Formula; Space group; Theory; Result
trigonal Ir₂Al₃ intermetallic; No. 164; r2SCAN; "lightness (L*) 80; a* value -2; color parameter b* 15; metric chroma C*_ab 15"
orthorhombic Sc₃AuC (scandium gold carbide); No. 74; r2SCAN; "lightness (L*) 72; a* value -4; color parameter b* 1; metric chroma C*_ab 4"
tetragonal Pt₄Zn intermetallic; No. 87; r2SCAN; "lightness (L*) 86; a* value -1; color parameter b* 2; metric chroma C*_ab 2"
La4ZnAl3; P4/mmm; r2SCAN; "lightness (L*) 82; a* value -1; color parameter b* -6; metric chroma C*_ab 6"
orthorhombic Zr₆In₅Ga intermetallic; No. 71; r2SCAN; "lightness (L*) 74; a* value 3; color parameter b* 1; metric chroma C*_ab 3"
La2MgIr3Ge4; P-4m2; r2SCAN; "lightness (L*) 72; a* value 2; color parameter b* 6; metric chroma C*_ab 7"
tetragonal CaRhIrGa₂ intermetallic; No. 129; r2SCAN; "lightness (L*) 82; a* value 0.00; color parameter b* 3; metric chroma C*_ab 3"
MgAg6Sn; P4/mmm; r2SCAN; "lightness (L*) 90; a* value -1; color parameter b* 9; metric chroma C*_ab 9"
monoclinic ordered ScHf₀.₅Ti₀.₅N₂; No. 10; r2SCAN; "lightness (L*) 57; a* value 38; color parameter b* 17; metric chroma C*_ab 42"
HfZr2IrCu2Al3; Amm2; r2SCAN; "lightness (L*) 76; a* value 2; color parameter b* 4; metric chroma C*_ab 4"
orthorhombic Sc₂NiPt₂ intermetallic; No. 71; r2SCAN; "lightness (L*) 78; a* value 2; color parameter b* 6; metric chroma C*_ab 6"
Mg3ZrRh3; Cmmm; r2SCAN; "lightness (L*) 77; a* value 2; color parameter b* 3; metric chroma C*_ab 3"
YRu6As4; P-6m2; r2SCAN; "lightness (L*) 77; a* value -1; color parameter b* -1; metric chroma C*_ab 1"
orthorhombic MgZn₁₀In intermetallic; No. 47; r2SCAN; "lightness (L*) 92; a* value 0.00; color parameter b* -2; metric chroma C*_ab 2"
rhombohedral YbCuAl₂ intermetallic; No. 166; r2SCAN; "lightness (L*) 80; a* value 5; color parameter b* 3; metric chroma C*_ab 5"
tetragonal BaCu₄SbP₂; No. 123; r2SCAN; "lightness (L*) 65; a* value 3; color parameter b* 9; metric chroma C*_ab 9"
cubic Ta₂MnCo intermetallic; No. 225; r2SCAN; "lightness (L*) 77; a* value -1; color parameter b* -2; metric chroma C*_ab 2"
cubic Fe₃Ga intermetallic; No. 223; r2SCAN; "lightness (L*) 82; a* value -2; color parameter b* 6; metric chroma C*_ab 7"
YPt4Al; Cmmm; r2SCAN; "lightness (L*) 81; a* value -1; color parameter b* 2; metric chroma C*_ab 3"
L10 CuAu; P4/mmm; r2SCAN; "lightness (L*) 84; a* value 1; color parameter b* 11; metric chroma C*_ab 11"
monoclinic Hf₆C₅O; No. 12; r2SCAN; "lightness (L*) 61; a* value 1; color parameter b* -4; metric chroma C*_ab 4"
tetragonal Pd₂AuZn₅ intermetallic; No. 139; r2SCAN; "lightness (L*) 87; a* value 7; color parameter b* 18; metric chroma C*_ab 19"
CeIr3B2; P6/mmm; r2SCAN; "lightness (L*) 78; a* value 1; color parameter b* 3"
tetragonal ordered Hf₀.₅Zr₀.₅PtCuIn; No. 115; r2SCAN; "lightness (L*) 72; a* value 3; color parameter b* 2; metric chroma C*_ab 4"
tetragonal MgPd₉In₂ intermetallic; No. 123; r2SCAN; "lightness (L*) 84; a* value -2; color parameter b* 3; metric chroma C*_ab 4"
YNi2AsN; Cmcm; r2SCAN; "lightness (L*) 69; a* value 6; color parameter b* 4; metric chroma C*_ab 7"
In2GaSn2; C2/m; r2SCAN; "lightness (L*) 95; a* value 0.00; color parameter b* 0.00; metric chroma C*_ab 0.00"
ScCuAu4; P4/mmm; r2SCAN; "lightness (L*) 76; a* value 0.00; color parameter b* 1; metric chroma C*_ab 1"
tetragonal BaZnGa₃ intermetallic; No. 119; r2SCAN; "lightness (L*) 80; a* value -2; color parameter b* -1; metric chroma C*_ab 2"
Sn3TeSe8; R-3m; r2SCAN+rVV10; "lightness (L*) 67; a* value -1; color parameter b* -6; metric chroma C*_ab 6"
orthorhombic Pd₈AlSb₂ (palladium aluminum antimonide); No. 71; r2SCAN; "lightness (L*) 81; a* value 0.00; color parameter b* 4; metric chroma C*_ab 4"
hexagonal Np₂Sb (neptunium antimonide); No. 194; r2SCAN; "lightness (L*) 78; a* value -1; color parameter b* 3; metric chroma C*_ab 3"